Calculated properties

Task: estimate the DFT-PBE result for W2Si2CN4 (P63/mmc).
Answer: total magnetization 0.00 μB per formula unit

Q: What does DFT-r2SCAN give for Fe2 Mn1 Pd1 (P4/mmm)?
A: The magnetic moment is 5.7 μB per formula unit.

Q: What does DFT-HSE06 give for CaNi2Sn2O7 (I4/mmm) (remark: not the ground state)?
A: The total magnetization is 4.00 μB per formula unit.

Q: What does DFT-PBEsol give for Fe2PtNi (Pmmm)?
A: The magnetic moment is 6.37 μB per formula unit.